First-principles data

compound; space group; functional; remark; result
In24IrAs7Se24; Cm, monoclinic; r2SCAN+rVV10; -; total spin moment per formula unit 0.00 μB
Nb3VO8 (niobium vanadium oxide); C2/m, monoclinic; SCAN; another spin order may be lower; net magnetic moment 3.42 μB/formula unit